When the complex formed by S incorporated on the O sublattice and Lu incorporated on the Hf sublattice (S_O–Lu_Hf) in monoclinic HfO2 [P21/c] is calculated with r²SCAN (remark: the host may rearrange around Lu_Hf–S_O(+5); Lu_Hf–S_O(+5) may not be converged; the host may rearrange around S_O(+6); S_O(+6) may not be converged; a level of Lu_Hf–S_O may be missing), the binding energy E_b ((Lu_Hf-S_O)[+5] from Lu_Hf[−1] + S_O[+6], energy released on pairing) is 1.74 eV.

When the complex formed by Fe incorporated on the Ga sublattice and C incorporated on the O sublattice (Fe_Ga–C_O) in monoclinic Ga2O3 is calculated with PBE0 (remark: the host may rearrange around C_O–Fe_Ga(+6); C_O–Fe_Ga(+6) may not be converged; C_O(+5) may not be converged), the binding energy E_b ((C_O-Fe_Ga)[+6] from C_O[+5] + Fe_Ga[+1], energy released on pairing) is 2.22 eV.

We ran HSE06 on the complex formed by Y incorporated on the Al sublattice and Ti incorporated on the Al sublattice (Y_Al–Ti_Al) in α-Al2O3 and found that its binding energy E_b ((Ti_Al-Y_Al)[+2] from Ti_Al[+1] + Y_Al[+1], energy released on pairing) is -0.09 eV, its binding energy E_b ((Ti_Al-Y_Al)[+1] from Ti_Al[+1] + Y_Al[0], energy released on pairing) is 0.19 eV, its binding energy E_b ((Ti_Al-Y_Al)[0] from Ti_Al[0] + Y_Al[0], energy released on pairing) is 0.08 eV, its binding energy E_b ((Ti_Al-Y_Al)[−1] from Ti_Al[−1] + Y_Al[0], energy released on pairing) is 0.29 eV and its binding energy E_b ((Ti_Al-Y_Al)[−2] from Ti_Al[−1] + Y_Al[0] + e⁻, energy released on pairing) is 0.41 eV.

We ran HSE06 on the complex formed by N incorporated on the O sublattice and Al incorporated on the Ge sublattice (N_O–Al_Ge) in rutile GeO2 (remark: Al_Ge–N_O(+4) may not be converged; the host may rearrange around N_O(+4)) and found that its binding energy E_b ((Al_Ge-N_O)[+4] from Al_Ge[0] + N_O[+4], energy released on pairing) is 3.30 eV.